{"formula": "RbNa2SbS4", "sg": "I-42m", "xc": "r2SCAN + spin-orbit coupling", "valence-band spin-splitting energy [meV]": 7, "spin-splitting energy ΔE (CB) [meV]": 0.00}